trigonal NaLiMgSe₂ (sodium lithium magnesium selenide) [P3m1] | HSE06 | unit-cell volume 112.2 Å³ | number of formula units Z 1
cubic spinel Ge₃N₄ | rVV10 | unit-cell volume (56 atoms) 589.7 Å³ | volume per atom 10.53 Å³
orthorhombic Al₄NAs₂P [Pmm2] | PBEsol | unit-cell volume (Z = 1) 146.6 Å³
orthorhombic ZrHf₃O₈ (zirconium hafnium oxide) [C222] | MACE-MPA-0 (machine-learned potential) | unit-cell volume (24 atoms) 346.6 Å³
monoclinic Cs₂SnHg₂Te₄ (cesium tin mercury telluride) [C2/m] | PBEsol | unit-cell volume 660.3 Å³ | number of formula units Z 2
Cs2HgO2 [I4/mmm] | r2SCAN+rVV10 | unit-cell volume 274.1 Å³ | number of atoms in the cell 10
monoclinic Ca₃Fe₆Sn₂O₁₆ (calcium iron tin oxide) [Pm] | r2SCAN+U | unit-cell volume (27 atoms) 308.9 Å³
Mg2PtSi [P63/mmc] | r2SCAN | unit-cell volume 134.8 Å³ | number of formula units Z 2
orthorhombic AlB₃N₄ [Imm2] | PET-MAD-S 1.6+D3(BJ) (machine-learned potential) | unit-cell volume 157.3 Å³ | number of formula units Z 2 | volume per atom 9.832 Å³
tetragonal Cr-Ru-Al compound CrRu₅Al₄ [P4/mmm] | PBEsol | unit-cell volume (10 atoms) 130.4 Å³ | volume per atom 13.04 Å³
trigonal La₅GdO₈ (lanthanum gadolinium oxide) [P3m1] | r2SCAN | unit-cell volume (14 atoms) 251.2 Å³
orthorhombic ZrTiNi₄Si₄ (zirconium titanium nickel silicide) [Cmmm] | MACE-MPA-0 (machine-learned potential) | unit-cell volume 268.5 Å³ | number of formula units Z 2